Computed values

ordered K1.5Li1.5P [R-3m]; r²SCAN+D4; lowest optical phonon at the zone centre (negative if imaginary): 68.18 cm⁻¹; mean electronic relative permittivity: 5.018; long-wavelength refractive index (mean over directions): 2.240
Li6S2Se [I4/mmm]; GGA-PBEsol; lowest optical phonon at the zone centre (negative if imaginary): 115.5 cm⁻¹; mean electronic relative permittivity: 4.133; mean lattice thermal conductivity at 300 K: 7.810 W/(m K); lattice thermal conductivity across the c axis at 300 K: 8.987 W/(m K); lattice thermal conductivity along the c axis at 300 K: 5.455 W/(m K); mean lattice thermal conductivity at 300 K with a single isotope of each element: 8.191 W/(m K)
SrPd3Li2 [P6/mmm]; GGA-PBEsol; lowest optical phonon at the zone centre (negative if imaginary): 57.43 cm⁻¹; reflectance at 589 nm: 54.27 %; refractive index at 589 nm: 2.444; extinction coefficient at 589 nm: 3.084; refractive index at 193 nm: 0.711; extinction coefficient at 193 nm: 1.480
ZrCuGe [P63/mmc]; HSE; lowest optical phonon at the zone centre (negative if imaginary): 72.53 cm⁻¹
LuZr2N3 [I4/mmm]; GGA-PBEsol; lowest optical phonon at the zone centre (negative if imaginary): 146.5 cm⁻¹; resistivity from phonons at 300 K (in the basal plane): 13.65 μΩ cm; resistivity from phonons at 300 K (along c): 18.25 μΩ cm; electron-phonon coupling constant λ: 0.543; electrons' mean free path at 300 K: 7.200 nm
GaAl3Sb3As [Pmm2]; BEEF-vdW; lowest optical phonon at the zone centre (negative if imaginary): 59.26 cm⁻¹
HfZrRu2Sb2 [P-4m2], +2.4% uniaxial strain along [110]; GGA-PBEsol; lowest optical phonon at the zone centre (negative if imaginary): 88.76 cm⁻¹
HgI2 [Cmc2_1]; rVV10; lowest optical phonon at the zone centre (negative if imaginary): 12.33 cm⁻¹
ScBiO3 [Cc], +3% biaxial strain in the (100) plane, other dimensions held; GGA-PBEsol; lowest optical phonon at the zone centre (negative if imaginary): 32.37 cm⁻¹; mean electronic relative permittivity: 5.695; long-wavelength refractive index (mean over directions): 2.386
ordered Mg0.5Hg0.5S [P3m1]; PET-OMAD-S (machine-learned potential); lowest optical phonon at the zone centre (negative if imaginary): 20.64 cm⁻¹
Au2AgNiIn2 [P-4m2]; PET-OMat-S (machine-learned potential); lowest optical phonon at the zone centre (negative if imaginary): 47.16 cm⁻¹
Ti4Al3 [P6/mmm], [1-100]–[0001] shear strain: +4.5%; GGA-PBEsol; lowest optical phonon at the zone centre (negative if imaginary): 156.5 cm⁻¹
Rb2HfCl4Br2 [I4/m]; DFT-LDA; lowest optical phonon at the zone centre (negative if imaginary): 33.73 cm⁻¹
pyrochlore Lu2Ti2O7 [Fd-3m], +0.5% uniaxial strain parallel to [001]; GGA-PBEsol; lowest optical phonon at the zone centre (negative if imaginary): -32.24 cm⁻¹; mean electronic relative permittivity: 6.093; long-wavelength refractive index (mean over directions): 2.468; birefringence (extraordinary less ordinary index): 0.006
Nb4Ta3Mo2 [P-3m1]; GGA-PBEsol; lowest optical phonon at the zone centre (negative if imaginary): 84.50 cm⁻¹; resistivity from phonons at 300 K (in the basal plane): 15.19 μΩ cm; resistivity from phonons at 300 K (along c): 16.52 μΩ cm; electron-phonon coupling constant λ: 0.705; electrons' mean free path at 300 K: 4.486 nm
Sr2CuZn [R3m]; MACE-MPA-0 (machine-learned potential); lowest optical phonon at the zone centre (negative if imaginary): 69.57 cm⁻¹
YAuAg [I4mm]; MACE-MPA-0 (machine-learned potential); lowest optical phonon at the zone centre (negative if imaginary): 82.06 cm⁻¹
NiPtB2 [I-4m2], P = 4.5 GPa; PET-MAD-S 1.6 (machine-learned potential); lowest optical phonon at the zone centre (negative if imaginary): 168.8 cm⁻¹
W3GeSi2 [P4/mmm]; GGA-PBEsol; lowest optical phonon at the zone centre (negative if imaginary): 39.43 cm⁻¹
La2O2Se [I4/mmm], +0.5% biaxial strain in the (001) plane; GGA-PBEsol; lowest optical phonon at the zone centre (negative if imaginary): 72.93 cm⁻¹; mean lattice thermal conductivity at 300 K: 8.263 W/(m K); lattice thermal conductivity across the c axis at 300 K: 10.27 W/(m K); lattice thermal conductivity along the c axis at 300 K: 4.250 W/(m K); mean lattice thermal conductivity at 300 K with a single isotope of each element: 8.418 W/(m K)
L21 TiRu2Sn; optPBE-vdW; lowest optical phonon at the zone centre (negative if imaginary): 200.0 cm⁻¹
RbAuH2I4 [I222]; GGA-PBEsol; lowest optical phonon at the zone centre (negative if imaginary): 10.77 cm⁻¹; mean electronic relative permittivity: 4.745; long-wavelength refractive index (mean over directions): 2.178
Ag2ZnSiS2Se2 [Fmm2], keeping the Ag2ZnGeS2Se2 lattice; r²SCAN; lowest optical phonon at the zone centre (negative if imaginary): 41.29 cm⁻¹
Ba2LaTaO6 [R-3], under biaxial strain of +2.4% in the (10-10) plane, other dimensions fixed; MACE-MPA-0 (machine-learned potential); lowest optical phonon at the zone centre (negative if imaginary): 22.72 cm⁻¹